First-principles data

| crystal | symmetry | case | method | result |
|---|---|---|---|---|
| trigonal ZnHfN2 | P3m1, No. 156 | - | hybrid DFT (HSE06) | lowest optical-branch frequency at the BZ center (negative for an imaginary mode) 92.72 1/cm |
| monoclinic ZrF4 (zirconium tetrafluoride) | P21/c, No. 14 | H interstitial (H_i) | r2SCAN with HSE06 band edges | number of unpaired electrons in the +1 charge state 0.00; number of unpaired electrons in the 0 charge state 1; number of unpaired electrons in the -1 charge state 0.00 |